Al [Fm-3m]; DFT (PBE); unit-cell volume 65.87 Å³; number of atoms in the cell 4